compound, symmetry, system, method, remark, result
c-In2O3, -, (Zn_In + Va_In) complex, hybrid DFT (HSE06), -, metastable trap level E_t − E_v (-2/-3) 2.47 eV; metastable trap depth E_c − E_t (-2/-3) 0.14 eV
monoclinic Ga1 In1 O4 Zn1, "P2/m, monoclinic", "(Li_Zn + N_O) complex, ordered alloy", hybrid DFT (HSE06), -, metastable trap level E_t − E_v (+3/+2) 1.58 eV; metastable trap depth E_c − E_t (+3/+2) 1.40 eV; metastable trap level E_t − E_v (+2/+1) 0.95 eV; metastable trap depth E_c − E_t (+2/+1) 2.03 eV; metastable trap level E_t − E_v (+1/0) 1.57 eV; metastable trap depth E_c − E_t (+1/0) 1.42 eV
β-Ga2O3, C2/m, Ge on Ga's site next to S on O's site, hybrid DFT (HSE06), -, metastable trap level E_t − E_v (+4/+3) 0.01 eV; metastable trap depth E_c − E_t (+4/+3) 4.17 eV; metastable trap level E_t − E_v (+3/+2) 1.69 eV; metastable trap depth E_c − E_t (+3/+2) 2.50 eV; metastable trap level E_t − E_v (+2/+1) 0.58 eV; metastable trap depth E_c − E_t (+2/+1) 3.60 eV
sinoite (Si2N2O), -, (P_Si + P_Si) complex, DFT (r2SCAN), some electrons of P_Si–P_Si(-4) may be the host's own; P_Si–P_Si(-4) may not be converged, metastable trap level E_t − E_v (-3/-4) 5.23 eV
monoclinic HfO2, "P21/c, monoclinic", (Ba_Hf + Sr_Hf) complex, hybrid DFT (HSE06), -, metastable trap level E_t − E_v (-1/-2) 1.35 eV; metastable trap depth E_c − E_t (-1/-2) 4.34 eV; metastable trap level E_t − E_v (-2/-3) 2.27 eV; metastable trap depth E_c − E_t (-2/-3) 3.42 eV; metastable trap level E_t − E_v (-3/-4) 2.15 eV; metastable trap depth E_c − E_t (-3/-4) 3.54 eV
monoclinic ZrO2, "P21/c, monoclinic", (C_O + F_i) complex, hybrid DFT (HSE06), C_O–F_i(+2) can rearrange into a lower defect; C_O–F_i can rearrange into a lower defect, metastable trap level E_t − E_v (+2/+1) 3.26 eV; metastable trap depth E_c − E_t (+2/+1) 1.94 eV
anatase (TiO2), -, (Nb_Ti + Va_Ti) complex, DFT (r2SCAN), the host may rearrange around Nb_Ti–v_Ti(+1); the host may rearrange around Nb_Ti–v_Ti(0), metastable trap level E_t − E_v (+1/0) 1.36 eV
4H-SiC, P63mc, Si on C's site next to interstitial F, DFT (r2SCAN), -, metastable trap level E_t − E_v (+3/+2) 0.54 eV; metastable trap level E_t − E_v (+2/+1) -0.13 eV; metastable trap level E_t − E_v (+1/0) 1.40 eV; metastable trap level E_t − E_v (0/-1) 0.88 eV
β-Si3N4, P63/m, interstitial H next to interstitial O, hybrid DFT (HSE06), -, metastable trap level E_t − E_v (+1/0) 1.25 eV; metastable trap depth E_c − E_t (+1/0) 4.52 eV; metastable trap level E_t − E_v (-2/-3) 4.12 eV; metastable trap depth E_c − E_t (-2/-3) 1.65 eV
zircon-type HfSiO4, -, (N_O + P_Si) complex, hybrid DFT (HSE06), N_O–P_Si(+5) may not be converged, metastable trap level E_t − E_v (+5/+4) 1.51 eV; metastable trap depth E_c − E_t (+5/+4) 5.73 eV